Calculated properties

| Compound | Symmetry | System | Theory | Remark | Result |
|---|---|---|---|---|---|
| InAs(110) (F$\bar{4}$3m) grown on Rb$_2$TeCl$_6$(110) (Fm$\bar{3}$m) | - | - | r2SCAN+rVV10 | - | interface separation energy 0.536 J/m2; shortest interatomic distance across the interface 2.47 Å; interface dipole potential step ΔV 0.335 eV |
| YScO3 | Pnma | O vacancy, site 8d at 0.19 0.57 0.69 | HSE06 hybrid DFT | further charges may be stable | charge-state transition level (2+/1+) referenced to the VBM 3.33 eV; charge-state transition level (2+/1+) under the CBM 3.00 eV; charge-state transition level (1+/0) referenced to the VBM 4.08 eV; charge-state transition level (1+/0) under the CBM 2.25 eV; charge-state transition level (0/1−) referenced to the VBM 5.49 eV; charge-state transition level (0/1−) under the CBM 0.84 eV |
| C4H4MnN8O2 | P21/c | - | r2SCAN+rVV10 | - | CBM effective mass 3.30 m₀ |
| TiWCN | Pmn2$_1$ | - | PET-OMAD-S (machine-learned potential) | - | lowest optical phonon frequency at Γ (imaginary shown as negative) 161.4 cm-1 |
| Cl8 Hg2 K1 Ru1 | P-1 | - | HSE06 hybrid DFT | - | highest Ru on-site moment magnitude within atom-centered spheres 0.75 μB |
| CeCrF5 | C2/c | - | r2SCAN+U | - | V$_{zz}$ at the Cr nucleus -5.06 ×10²¹ V/m²; EFG asymmetry parameter η at the Cr site 0.16; magnitude of the Cr quadrupole coupling constant 18.4 MHz; highest pure quadrupole resonance frequency of chromium 9.22 MHz |
| Cs$_2$HBO$_2$ | Cmc2$_1$ | - | r2SCAN meta-GGA | - | ΔE$_{hull}$ 42 meV/atom; energy of cohesion 4.27 eV atom⁻¹; theoretical density 4.24 g/cm³ |
| Ba3Ti2O7 | I4/mmm | - | r2SCAN meta-GGA | - | E$_{form}$ -3.33 eV atom⁻¹ |
| ZnTe (zinc telluride) | Pmmn | - | r2SCAN+rVV10 shifted to the HSE06 gap | - | calculated absorption onset relative to the band gap 0.31 eV; absorption threshold for vertical transitions at α = 10 μm⁻¹ 3.00 eV; direct-transition absorption coefficient α(589 nm) 0.00 per μm; maximum theoretical PV efficiency for a 0.5-micrometer-thick absorber (direct absorption only) 12.7 % |
| MnFe$_3$Al$_4$ | P4/mmm | - | r2SCAN meta-GGA | not an altermagnet | spin polarisation of the current along its most favourable direction 0.00 %; maximum altermagnetic splitting ΔE$_{max}$ 0.00 eV; mean altermagnetic band splitting 0.000 eV |
| a-Y$_{40}$O$_{60}$ (at.%) | - | Hf substitutional on Y (Hf$_{\mathrm{Y}}$), site-averaged, E$_F$ at VBM, referenced to hcp Hf and hcp Y | r2SCAN meta-GGA | the same calculation in HSE06 failed its lab check; a learned potential made the glass | E$_f$ (q = +1) -2.33 eV; E$_f$ (q = 0) 1.46 eV; E$_f$ (q = -1) 5.35 eV |
| Sr$_3$Mg$_3$In$_2$Ga | P$\bar{6}$2m | - | DFT (PBEsol) | doubtful | DOS near E$_F$ (about ±0.2 eV) 0.626 states/eV per atom |
| Sc$_2$Cu$_2$Sb | P4/mbm | - | r2SCAN meta-GGA | - | magnitude of the Cu quadrupole coupling constant 16.4 MHz; highest pure quadrupole resonance frequency of copper 8.25 MHz; V$_{zz}$ at the Sb nucleus -13.1 ×10²¹ V/m²; EFG asymmetry parameter η at the Sb site 0.00; magnitude of the Sb quadrupole coupling constant 172 MHz; highest pure quadrupole resonance frequency of antimony 51.5 MHz |
| FeS$_2$I | C2/m | ε$_{biax}$ = +4.5% in the (001) plane, all other strains zero | DFT (PBEsol) | - | calculated band gap 0.00 eV |
| NbPd2Te3 | P21/m | - | r2SCAN+rVV10 | - | calculated band gap 0.00 eV |
| Mg$_4$Ag$_2$Zn$_2$Ga | P$\bar{1}$ | - | r2SCAN meta-GGA | - | shortest Zn–Zn distance 2.50 Å; Zn–Ga nearest-neighbor distance 2.72 Å; Mg–Ga nearest-neighbor distance 2.75 Å; Mg–Ag nearest-neighbor distance 2.81 Å |